Calculated properties

* HgSnAs2 (space group I-42d), Ge substituting for Sn, 1 in 8: HSE06 hybrid DFT computed ε(lowest unoccupied) − ε(highest occupied) 0.023 eV
* NaAc2OsO6 (space group #14): r2SCAN meta-GGA number of electrons in occupied 6d states per Ac atom 1.0, occupied Ac 6d band center relative to the valence band maximum -3.82 eV, number of electrons in occupied 5f states per Ac atom 0.4, occupied Ac 5f band center relative to the valence band maximum -3.34 eV, number of electrons in occupied 5d states per Os atom 5.2, occupied Os 5d band center relative to the valence band maximum -4.30 eV
* Au2NbSe (space group #166): DFT (PBEsol) lowest optical-branch frequency at the BZ center (negative for an imaginary mode) 49.48 cm⁻¹
* SrNiPt (space group #187): r2SCAN meta-GGA V/N 21.6 A^3/atom